Within DFT (PBEsol), Mg2STe (R3m) is found to have a compression modulus of 44 GPa.